Simulation summary

RbCaNbS4 in P21/m by r2SCAN+rVV10 → energy above hull 41 meV/atom, cohesive energy 4.76 eV/atom, density 2.94 g/cm³